Mg<sub>4</sub>NiRh (I422, tetragonal)
functional: r²SCAN
cell volume (Z = 2): 211.2 Å³
volume per atom: 17.60 Å³

MgHg<sub>2</sub>Te<sub>3</sub> (P3m1, trigonal)
functional: PBEsol
cell volume (6 atoms): 204.7 Å³